Compound & Symmetry & Functional & Result & experiment \\
\hline
Y2MgCo2 & Cmmm & r2SCAN & largest spin magnetic moment in an atom-centered sphere 1.54 Bohr magnetons & - \\
Li2NpTe3 & No. 12 & r²SCAN+rVV10 & largest spin magnetic moment in an atom-centered sphere 3.29 Bohr magnetons & - \\
Ba6N6ORu2 & No. 148 & r2SCAN & largest spin magnetic moment in an atom-centered sphere 0.56 Bohr magnetons & - \\
IrMgO6Sr2 & No. 87 & r2SCAN & largest spin magnetic moment in an atom-centered sphere 1.11 Bohr magnetons & - \\
Ba2MnPuS5 & No. 36 & r²SCAN+rVV10 & largest spin magnetic moment in an atom-centered sphere 4.04 Bohr magnetons; E(best non-AM order) − E(best AM order) -1.8 meV per magnetic atom & - \\
CoIn3La8 & No. 186 & r2SCAN & largest spin magnetic moment in an atom-centered sphere 0.91 Bohr magnetons; average spin splitting in the highest 1 eV of occupied states 0.011 eV; mean spin splitting ⟨ΔEs⟩ of the empty bands (lowest 1 eV) 0.010 eV; maximum current spin polarization 0.0 %; E(best non-AM order) − E(best AM order) 3.8 meV per magnetic atom & - \\
Br4MnSn & No. 12 & r²SCAN+U+rVV10 & largest spin magnetic moment in an atom-centered sphere 4.57 Bohr magnetons & - \\
F2MgMnO8P2V & No. 1 & r²SCAN+U & largest spin magnetic moment in an atom-centered sphere 4.09 Bohr magnetons & - \\
HfO6V2 & No. 8 & r²SCAN+U & largest spin magnetic moment in an atom-centered sphere 0.76 Bohr magnetons & - \\
La3Co4Sn4 & I-43m & r2SCAN & largest spin magnetic moment in an atom-centered sphere 1.46 Bohr magnetons; E(best non-AM order) − E(best AM order) -15 meV per magnetic atom & - \\
BaCuF5 & No. 74 & r2SCAN & largest spin magnetic moment in an atom-centered sphere 1.19 Bohr magnetons; average spin splitting in the highest 1 eV of occupied states 0.009 eV; mean spin splitting ⟨ΔEs⟩ of the empty bands (lowest 1 eV) 0.010 eV; E(best non-AM order) − E(best AM order) 1.2 meV per magnetic atom & - \\
Y6Sc2Al & P42/mnm & r2SCAN & largest spin magnetic moment in an atom-centered sphere 0.54 Bohr magnetons; average spin splitting in the highest 1 eV of occupied states 0.026 eV; mean spin splitting ⟨ΔEs⟩ of the empty bands (lowest 1 eV) 0.023 eV; maximum current spin polarization 13 %; E(best non-AM order) − E(best AM order) 11 meV per magnetic atom & - \\
C2FeLi6NiO14P2 & No. 6 & r²SCAN+U & largest spin magnetic moment in an atom-centered sphere 3.41 Bohr magnetons & - \\
B2Co3Sc & No. 191 & r2SCAN & largest spin magnetic moment in an atom-centered sphere 0.55 Bohr magnetons & - \\
FeLi2O3 & No. 12 & r²SCAN+U & largest spin magnetic moment in an atom-centered sphere 3.24 Bohr magnetons & - \\
Mg2MnTe3 & No. 9 & r²SCAN+rVV10 & largest spin magnetic moment in an atom-centered sphere 4.38 Bohr magnetons; E(best non-AM order) − E(best AM order) -1.5 meV per magnetic atom & - \\
NiPt2 & No. 12 & r2SCAN & largest spin magnetic moment in an atom-centered sphere 1.09 Bohr magnetons & - \\
alpha-FeNaO2 & - & r²SCAN+U & largest spin magnetic moment in an atom-centered sphere 4.03 Bohr magnetons & FeNaO2 (β, Pna21): ordered moment 4.2 μB (for Fe, 290 K) \\
Na2TaVSe4 & P-6m2 & r2SCAN & largest spin magnetic moment in an atom-centered sphere 1.70 Bohr magnetons & - \\